r2SCAN+rVV10 gives monolayer ZrSe3/Cd (10-10) (remark: the sheet didn't stay whole) a vacuum level shift on adding the 2D layer of 0.985 eV.